At the GGA-PBEsol level, In7As2Sb5 (space group R3m) (ε_[11-20] = +1.5%, uniaxial) shows a minimum optical phonon frequency ω_min at the Γ point (imaginary modes negative) of 19.94 cm-1.

According to MACE-MPA-0 (machine-learned potential), Au2GeSe3 (space group Cc) has an atomic volume of 26.0 Å^3/atom.

According to r2SCAN+rVV10 shifted to the HSE06 gap, Cu2TeCl6 (space group R-3) has an energy at which direct absorption first reaches 1 per micrometre of 2.79 eV, a calculated excess of the optical onset over the energy gap of 0.19 eV, an energy at which direct absorption first reaches 10 per micrometre of 2.88 eV, a direct optical absorption coefficient α at λ = 589 nm of 0.00 per μm and a limiting efficiency of a 0.5-micrometre-thick solar cell based on the direct absorption spectrum of 6.7 %.

According to HSE, the (001) surface of MgScNi (space group Cmcm) (9.4 Å film) has a calculated electronic band gap of 0.00 eV.